DFT results

According to r2SCAN+rVV10, NaAgSrBr4 (space group No. 74) has an electron DOS effective mass of 0.34 m0, a conduction band effective density of states Nc at 300 K of 4.9e+18 cm^-3, an energy difference between the first and second conduction bands of 1.06 eV, an effective mass of a hole (m*h) of 2.4 m0, a valence band DOS mass of 2.5 m0 and a 300 K effective density of valence-band states NV of 9.7e+19 cm^-3.

At the r2SCAN+rVV10 level, tristrontium diphosphide (space group No. 122) shows an electron DOS effective mass of 0.28 m0, a conduction band effective density of states Nc at 300 K of 3.8e+18 cm^-3, an energy difference between the first and second conduction bands of 0.59 eV, an effective mass of a hole (m*h) of 0.95 m0, a valence band DOS mass of 1.4 m0 and a 300 K effective density of valence-band states NV of 4.4e+19 cm^-3.

According to r²SCAN, Rb4PrAc3O8 (space group No. 166) has an electron DOS effective mass of 0.47 m0, a conduction band effective density of states Nc at 300 K of 8.1e+18 cm^-3, an energy difference between the first and second conduction bands of 0.05 eV, an effective mass of a hole (m*h) of 1.6 m0, a valence band DOS mass of 2.6 m0 and a 300 K effective density of valence-band states NV of 1.1e+20 cm^-3.

According to r2SCAN+rVV10, Li2TlAg3Br6 (space group No. 12) has an electron DOS effective mass of 1.1 m0, a conduction band effective density of states Nc at 300 K of 2.7e+19 cm^-3, an energy difference between the first and second conduction bands of 0.54 eV, an effective mass of a hole (m*h) of 0.65 m0, a valence band DOS mass of 2.0 m0 and a 300 K effective density of valence-band states NV of 7.1e+19 cm^-3.

At the r²SCAN level, Ba2CrPaS6 (space group No. 14) shows an electron DOS effective mass of 9.1 m0, a conduction band effective density of states Nc at 300 K of 6.9e+20 cm^-3, a CB1–CB2 separation within the CBM spin channel of 0.00 eV, an effective mass of a hole (m*h) of 1.9 m0, a valence band DOS mass of 4.8 m0 and a 300 K effective density of valence-band states NV of 2.7e+20 cm^-3.

According to r2SCAN+U, Ba2FeO3F (space group P4/nmm) has an electron DOS effective mass of 17 m0, a conduction band effective density of states Nc at 300 K of 1.7e+21 cm^-3, a CB1–CB2 separation within the CBM spin channel of 0.00 eV, an effective mass of a hole (m*h) of 1.3 m0, a valence band DOS mass of 5.0 m0 and a 300 K effective density of valence-band states NV of 2.8e+20 cm^-3.

At the r²SCAN level, orthorhombic perovskite scandium orthoaluminate shows an electron DOS effective mass of 7.6 m0, a conduction band effective density of states Nc at 300 K of 5.3e+20 cm^-3, an energy difference between the first and second conduction bands of 0.00 eV, an effective mass of a hole (m*h) of 1.6 m0, a valence band DOS mass of 2.2 m0 and a 300 K effective density of valence-band states NV of 8.1e+19 cm^-3.

At the r²SCAN level, CaCu2S2 (space group I41/amd) shows an electron DOS effective mass of 0.35 m0, a conduction band effective density of states Nc at 300 K of 5.3e+18 cm^-3, an energy difference between the first and second conduction bands of 0.00 eV, an effective mass of a hole (m*h) of 0.90 m0, a valence band DOS mass of 2.4 m0 and a 300 K effective density of valence-band states NV of 9.5e+19 cm^-3.

According to r2SCAN+rVV10, NaLiOsBr6 (space group P-31c) has an electron DOS effective mass of 7.8 m0, a conduction band effective density of states Nc at 300 K of 5.4e+20 cm^-3, a CB1–CB2 separation within the CBM spin channel of 0.00 eV, an effective mass of a hole (m*h) of 4.7 m0, a valence band DOS mass of 3.6 m0 and a 300 K effective density of valence-band states NV of 1.7e+20 cm^-3.

According to r²SCAN, Sr3PuN4 (space group No. 42) has an electron DOS effective mass of 1.9 m0, a conduction band effective density of states Nc at 300 K of 6.4e+19 cm^-3, a CB1–CB2 separation within the CBM spin channel of 0.28 eV, an energy of the opposite-spin conduction band minimum above the CBM of 1.04 eV, an effective mass of a hole (m*h) of 1.3 m0 and a valence band DOS mass of 1.2 m0.

At the r²SCAN level, NaEuAlH6 (space group No. 216) shows an electron DOS effective mass of 0.67 m0, a conduction band effective density of states Nc at 300 K of 1.4e+19 cm^-3, a CB1–CB2 separation within the CBM spin channel of 1.46 eV, an energy of the opposite-spin conduction band minimum above the CBM of 0.47 eV, an effective mass of a hole (m*h) of 2.1 m0 and a valence band DOS mass of 2.1 m0.

At the r²SCAN level, Ca2AgSbS4 (space group No. 42) shows an electron DOS effective mass of 0.91 m0, a conduction band effective density of states Nc at 300 K of 2.2e+19 cm^-3, an energy difference between the first and second conduction bands of 0.05 eV, an effective mass of a hole (m*h) of 0.24 m0, a valence band DOS mass of 0.25 m0 and a 300 K effective density of valence-band states NV of 3.1e+18 cm^-3.

At the r²SCAN level, YbAlAsO (space group No. 26) shows an electron DOS effective mass of 0.81 m0, a conduction band effective density of states Nc at 300 K of 1.8e+19 cm^-3, an energy difference between the first and second conduction bands of 0.18 eV, an effective mass of a hole (m*h) of 10 m0, a valence band DOS mass of 11 m0 and a 300 K effective density of valence-band states NV of 8.7e+20 cm^-3.

At the r2SCAN+rVV10 level, C16H48Si8 (space group P-1) shows an electron DOS effective mass of 10 m0, a conduction band effective density of states Nc at 300 K of 8.2e+20 cm^-3, an energy difference between the first and second conduction bands of 0.24 eV, an effective mass of a hole (m*h) of 12 m0, a valence band DOS mass of 9.9 m0 and a 300 K effective density of valence-band states NV of 7.8e+20 cm^-3.

At the r2SCAN+U level, MgZnMnSiO6 (space group No. 64) shows an electron DOS effective mass of 2.8 m0, a conduction band effective density of states Nc at 300 K of 1.2e+20 cm^-3, a CB1–CB2 separation within the CBM spin channel of 0.00 eV, an energy of the opposite-spin conduction band minimum above the CBM of 1.56 eV, an effective mass of a hole (m*h) of 16 m0 and a valence band DOS mass of 13 m0.

According to r2SCAN+U, SrV3(BO3)4 (space group No. 1) has an electron DOS effective mass of 10 m0, a conduction band effective density of states Nc at 300 K of 8.4e+20 cm^-3, a CB1–CB2 separation within the CBM spin channel of 0.63 eV, an energy of the opposite-spin conduction band minimum above the CBM of 1.76 eV, an effective mass of a hole (m*h) of 7.0 m0 and a valence band DOS mass of 6.3 m0.